First-principles data

r2SCAN+U run on monoclinic sodium chromium chloride (Na2CrCl4) (#14) finished: rms displacement at 298 K (Cl, a) = 0.143 Å, rms displacement at 298 K (Cl, b) = 0.137 Å, rms displacement at 298 K (Cl, c) = 0.139 Å
r2SCAN+U run on Sr2YFe3O8 (P4/mmm) finished: rms displacement at 298 K (O, c) = 0.097 Å, rms displacement at 298 K (O, perpendicular to c) = 0.085 Å
DFT (r2SCAN) run on Cu9SbAs2S12 (I-42m) finished: rms displacement at 298 K (S, c) = 0.097 Å, rms displacement at 298 K (S, perpendicular to c) = 0.096 Å
r2SCAN+U run on orthorhombic manganese indium chromium oxide (MnInCrO4) (#74) finished: rms displacement at 298 K (Cr, a) = 0.059 Å, rms displacement at 298 K (Cr, b) = 0.063 Å, rms displacement at 298 K (Cr, c) = 0.060 Å, rms displacement at 298 K (O, a) = 0.073 Å, rms displacement at 298 K (O, b) = 0.074 Å, rms displacement at 298 K (O, c) = 0.072 Å
r2SCAN+rVV10 run on rhombohedral magnesium gallium selenide (#166) finished: rms displacement at 298 K (Mg, c) = 0.148 Å, rms displacement at 298 K (Mg, perpendicular to c) = 0.128 Å, rms displacement at 298 K (Ga, c) = 0.129 Å, rms displacement at 298 K (Ga, perpendicular to c) = 0.106 Å, rms displacement at 298 K (Se, c) = 0.126 Å, rms displacement at 298 K (Se, perpendicular to c) = 0.111 Å
r2SCAN+U run on orthorhombic Fe1 Ni1 O5 P1 (#62) finished: rms displacement at 298 K (P, a) = 0.065 Å, rms displacement at 298 K (P, b) = 0.059 Å, rms displacement at 298 K (P, c) = 0.066 Å, rms displacement at 298 K (O, a) = 0.087 Å, rms displacement at 298 K (O, b) = 0.085 Å, rms displacement at 298 K (O, c) = 0.085 Å
DFT (r2SCAN) run on La4N2S3 (Pnnm) finished: rms displacement at 298 K (S, a) = 0.125 Å, rms displacement at 298 K (S, b) = 0.096 Å, rms displacement at 298 K (S, c) = 0.087 Å
DFT (r2SCAN) run on tetragonal copper gallium aluminum sulfide (Cu2GaAlS4) (#121) finished: rms displacement at 298 K (Cu, c) = 0.116 Å, rms displacement at 298 K (Cu, perpendicular to c) = 0.118 Å, rms displacement at 298 K (Ga, c) = 0.090 Å, rms displacement at 298 K (Ga, perpendicular to c) = 0.088 Å, rms displacement at 298 K (Al, c) = 0.090 Å, rms displacement at 298 K (Al, perpendicular to c) = 0.086 Å
r2SCAN+rVV10 run on tetragonal strontium calcium antimonide (SrCaSb) (#139) finished: rms displacement at 298 K (Sr, c) = 0.097 Å, rms displacement at 298 K (Sr, perpendicular to c) = 0.116 Å, rms displacement at 298 K (Ca, c) = 0.115 Å, rms displacement at 298 K (Ca, perpendicular to c) = 0.104 Å, rms displacement at 298 K (Sb, c) = 0.091 Å, rms displacement at 298 K (Sb, perpendicular to c) = 0.101 Å
DFT (r2SCAN) run on Mg3ZnO4 (Cmmm) finished: rms displacement at 298 K (Mg, a) = 0.065 Å, rms displacement at 298 K (Mg, b) = 0.065 Å, rms displacement at 298 K (Mg, c) = 0.064 Å, rms displacement at 298 K (Zn, a) = 0.068 Å, rms displacement at 298 K (Zn, b) = 0.068 Å, rms displacement at 298 K (Zn, c) = 0.069 Å
r2SCAN+rVV10 run on rhombohedral boron monoselenide (#166) finished: rms displacement at 298 K (B, c) = 0.094 Å, rms displacement at 298 K (B, perpendicular to c) = 0.074 Å, rms displacement at 298 K (Se, c) = 0.090 Å, rms displacement at 298 K (Se, perpendicular to c) = 0.066 Å
DFT (r2SCAN) run on hexagonal barium tin oxide (BaSn3O4) (#190) finished: rms displacement at 298 K (Ba, c) = 0.091 Å, rms displacement at 298 K (Ba, perpendicular to c) = 0.108 Å, rms displacement at 298 K (Sn, c) = 0.083 Å, rms displacement at 298 K (Sn, perpendicular to c) = 0.101 Å, rms displacement at 298 K (O, c) = 0.100 Å, rms displacement at 298 K (O, perpendicular to c) = 0.118 Å
r2SCAN+U run on monoclinic Ce2 K5 Na1 O24 S6 (#12) finished: rms displacement at 298 K (K, a) = 0.175 Å, rms displacement at 298 K (K, b) = 0.126 Å, rms displacement at 298 K (K, c) = 0.125 Å, rms displacement at 298 K (Na, a) = 0.128 Å, rms displacement at 298 K (Na, b) = 0.109 Å, rms displacement at 298 K (Na, c) = 0.112 Å
DFT (r2SCAN) run on trigonal Ga3 Ge2 Nb1 O14 Sr3 (#150) finished: rms displacement at 298 K (Nb, c) = 0.064 Å, rms displacement at 298 K (Nb, perpendicular to c) = 0.076 Å, rms displacement at 298 K (O, c) = 0.090 Å, rms displacement at 298 K (O, perpendicular to c) = 0.102 Å
DFT (r2SCAN) run on orthorhombic yttrium tungsten boride (YWB4) (#55) finished: rms displacement at 298 K (B, a) = 0.058 Å, rms displacement at 298 K (B, b) = 0.058 Å, rms displacement at 298 K (B, c) = 0.063 Å
DFT (r2SCAN) run on orthorhombic strontium calcium oxide (Sr2CaO3) (#70) finished: rms displacement at 298 K (Sr, a) = 0.074 Å, rms displacement at 298 K (Sr, b) = 0.074 Å, rms displacement at 298 K (Sr, c) = 0.074 Å, rms displacement at 298 K (Ca, a) = 0.078 Å, rms displacement at 298 K (Ca, b) = 0.079 Å, rms displacement at 298 K (Ca, c) = 0.079 Å
DFT (r2SCAN) run on hexagonal zinc molybdenum nitride (ZnMoN2) (#194) finished: rms displacement at 298 K (Zn, c) = 0.071 Å, rms displacement at 298 K (Zn, perpendicular to c) = 0.081 Å, rms displacement at 298 K (Mo, c) = 0.047 Å, rms displacement at 298 K (Mo, perpendicular to c) = 0.042 Å, rms displacement at 298 K (N, c) = 0.060 Å, rms displacement at 298 K (N, perpendicular to c) = 0.063 Å
r2SCAN+U+rVV10 run on monoclinic molybdenum oxytrichloride (#14) finished: rms displacement at 298 K (Cl, a) = 0.165 Å, rms displacement at 298 K (Cl, b) = 0.167 Å, rms displacement at 298 K (Cl, c) = 0.153 Å
r2SCAN+rVV10 run on orthorhombic potassium tetrathiophosphate (#62) finished: rms displacement at 298 K (S, a) = 0.139 Å, rms displacement at 298 K (S, b) = 0.147 Å, rms displacement at 298 K (S, c) = 0.141 Å
r2SCAN+rVV10 run on CsCuNpS3 (Cmcm) finished: rms displacement at 298 K (Np, a) = 0.072 Å, rms displacement at 298 K (Np, b) = 0.100 Å, rms displacement at 298 K (Np, c) = 0.070 Å, rms displacement at 298 K (S, a) = 0.092 Å, rms displacement at 298 K (S, b) = 0.104 Å, rms displacement at 298 K (S, c) = 0.092 Å
r2SCAN+rVV10 run on Ba2ZnS3 (Pnma) finished: rms displacement at 298 K (Ba, a) = 0.097 Å, rms displacement at 298 K (Ba, b) = 0.096 Å, rms displacement at 298 K (Ba, c) = 0.101 Å, rms displacement at 298 K (Zn, a) = 0.097 Å, rms displacement at 298 K (Zn, b) = 0.113 Å, rms displacement at 298 K (Zn, c) = 0.096 Å
DFT (r2SCAN) run on orthorhombic Sr-Pd compound SrPd (#63) finished: rms displacement at 298 K (Sr, a) = 0.110 Å, rms displacement at 298 K (Sr, b) = 0.109 Å, rms displacement at 298 K (Sr, c) = 0.114 Å, rms displacement at 298 K (Pd, a) = 0.123 Å, rms displacement at 298 K (Pd, b) = 0.127 Å, rms displacement at 298 K (Pd, c) = 0.113 Å
DFT (r2SCAN) run on monoclinic calcium niobium fluoride (CaNbF7) (#11) finished: rms displacement at 298 K (Ca, a) = 0.112 Å, rms displacement at 298 K (Ca, b) = 0.113 Å, rms displacement at 298 K (Ca, c) = 0.099 Å, rms displacement at 298 K (Nb, a) = 0.081 Å, rms displacement at 298 K (Nb, b) = 0.092 Å, rms displacement at 298 K (Nb, c) = 0.081 Å
DFT (r2SCAN) run on monoclinic barium ruthenium oxide (BaRuO4) (#14) finished: rms displacement at 298 K (O, a) = 0.148 Å, rms displacement at 298 K (O, b) = 0.156 Å, rms displacement at 298 K (O, c) = 0.147 Å
r2SCAN+U run on triclinic magnesium aluminum vanadium oxide (MgAl2VO6) (#1) finished: rms displacement at 298 K (V, a) = 0.055 Å, rms displacement at 298 K (V, b) = 0.054 Å, rms displacement at 298 K (V, c) = 0.055 Å, rms displacement at 298 K (O, a) = 0.062 Å, rms displacement at 298 K (O, b) = 0.063 Å, rms displacement at 298 K (O, c) = 0.065 Å
DFT (r2SCAN) run on perovskite gadolinium orthogallate finished: rms displacement at 298 K (Gd, a) = 0.064 Å, rms displacement at 298 K (Gd, b) = 0.066 Å, rms displacement at 298 K (Gd, c) = 0.067 Å, rms displacement at 298 K (Ga, a) = 0.061 Å, rms displacement at 298 K (Ga, b) = 0.058 Å, rms displacement at 298 K (Ga, c) = 0.060 Å
DFT (r2SCAN) run on tetragonal lanthanum cobalt silicide (LaCoSi3) (#107) finished: rms displacement at 298 K (La, c) = 0.071 Å, rms displacement at 298 K (La, perpendicular to c) = 0.068 Å, rms displacement at 298 K (Co, c) = 0.062 Å, rms displacement at 298 K (Co, perpendicular to c) = 0.065 Å, rms displacement at 298 K (Si, c) = 0.072 Å, rms displacement at 298 K (Si, perpendicular to c) = 0.083 Å
r2SCAN+rVV10 run on orthorhombic strontium indium phosphide (Sr3In2P4) (#58) finished: rms displacement at 298 K (Sr, a) = 0.123 Å, rms displacement at 298 K (Sr, b) = 0.097 Å, rms displacement at 298 K (Sr, c) = 0.090 Å, rms displacement at 298 K (In, a) = 0.098 Å, rms displacement at 298 K (In, b) = 0.086 Å, rms displacement at 298 K (In, c) = 0.094 Å
DFT (r2SCAN) run on 6R-calcium disilicide (#166) finished: rms displacement at 298 K (Ca, c) = 0.092 Å, rms displacement at 298 K (Ca, perpendicular to c) = 0.095 Å, rms displacement at 298 K (Si, c) = 0.090 Å, rms displacement at 298 K (Si, perpendicular to c) = 0.082 Å
DFT (r2SCAN) run on monoclinic F1 O4 Se1 Y1 (#12) finished: rms displacement at 298 K (Y, a) = 0.078 Å, rms displacement at 298 K (Y, b) = 0.094 Å, rms displacement at 298 K (Y, c) = 0.080 Å, rms displacement at 298 K (Se, a) = 0.076 Å, rms displacement at 298 K (Se, b) = 0.100 Å, rms displacement at 298 K (Se, c) = 0.069 Å
DFT (r2SCAN) run on orthorhombic Ga2 Ge1 O5 (#63) finished: rms displacement at 298 K (O, a) = 0.088 Å, rms displacement at 298 K (O, b) = 0.079 Å, rms displacement at 298 K (O, c) = 0.087 Å
r2SCAN+U run on Tutton salt Tl2Ni(SO4)2·6H2O finished: rms displacement at 298 K (H, a) = 0.190 Å, rms displacement at 298 K (H, b) = 0.191 Å, rms displacement at 298 K (H, c) = 0.185 Å, rms displacement at 298 K (S, a) = 0.143 Å, rms displacement at 298 K (S, b) = 0.133 Å, rms displacement at 298 K (S, c) = 0.129 Å